Calculated properties

Task: estimate the PBEsol, with the gap widened to HSE06's result for half-Heusler ScAuSn.
Answer: optical dielectric constant ε∞ with the gap opened to match HSE06 19.2 and static dielectric constant ε0 with a scissor correction to the HSE06 gap 20.8